DFT results

r2SCAN run on Ta0.44Ti0.39Ge0.17O2.22 glass (remark: a learned potential made the glass) finished: static relative permittivity εr = 17.785
r2SCAN run on Cu2MgIn2S5 (space group No. 8) finished: enthalpy of formation = -0.83 eV/atom
r2SCAN run on GdGaO3 (gadolinium orthogallate) (space group No. 167) finished: antiferromagnetic transition temperature = 5.6 K, magnetic ordering temperature in the mean-field approximation = 7.6 K, Curie–Weiss θ = -6.5 K, spin wave (SW) bandwidth WSW = 0.60 meV, maximum spin wave speed c_max = 0.21 km/s, slowest magnon speed = 0.15 km/s
r2SCAN run on crystalline Ta3Pt on amorphous HfO2 with 2 O/nm² between them (remark: a learned potential made the glass; this method failed its lab check) finished: EWF = 3.989 eV
r²SCANh run on nickelphosphide (trinickel phosphide) finished: total magnetic moment per atom = 0.00 Bohr magnetons per atom
r2SCAN run on Ru2GaAl (space group No. 225) finished: average energy of a set of vacancies = 1.49 eV
r²SCAN+rVV10 with HSE06 band edges run on orthorhombic barium carbonate (100)/tetragonal Ba2TiSi2O8(100) interface finished: VBO (BaCO3 − Ba2TiSi2O8) = 0.441 eV, CBO (BaCO3 − Ba2TiSi2O8) = 0.844 eV
r²SCAN and r²SCAN+rVV10 run on Ge2SeS (space group R3m) (remark: signs depend on the cell's orientation) finished: 33 component of the linear electro-optic tensor r = 8.77 pm/V, 51 component of the linear electro-optic tensor r = 2.12 pm/V, 22 component of the linear electro-optic tensor r = -1.37 pm/V, 13 component of the linear electro-optic tensor r = 0.72 pm/V
r²SCAN+rVV10 run on Fr2TlAgI6 (space group No. 225) finished: DOS at EF with SOC = 0.26 per eV per atom
r²SCAN+rVV10 run on C12H23BrO3 (space group No. 2) finished: E(VB) − E(VB−1) = 0.00 eV
r2SCAN run on K3Na(SeS)(CO3) (space group No. 1) finished: G-modulus = 10 GPa, elastic modulus (E) = 26 GPa
r2SCAN run on Y2O3 (yttrium oxide) (space group No. 167) finished: total magnetic moment per atom = 0.00 Bohr magnetons per atom